Computed values

With r2SCAN, we obtain for AlP (P4_2/mnm) (T = 600 K) an a-axis κph within one 100 nm crystallite of 11 W/(m·K), a κL along b in a single 100 nm grain of 11 W/(m·K) and a κL along c in a single 100 nm grain of 17 W/(m·K).
Calculations on MnMgSi2O6 (C2/c) (T = 300 K) with r2SCAN+U yield an a-axis κph within one 100 nm crystallite of 3.0 W/(m·K), a κL along b in a single 100 nm grain of 2.3 W/(m·K) and a κL along c in a single 100 nm grain of 5.4 W/(m·K).
Calculations on V2HfCaO8 (I-4m2) (T = 600 K) with r2SCAN yield an a-axis κph within one 100 nm crystallite of 2.2 W/(m·K), a κL along b in a single 100 nm grain of 2.2 W/(m·K) and a κL along c in a single 100 nm grain of 2.8 W/(m·K).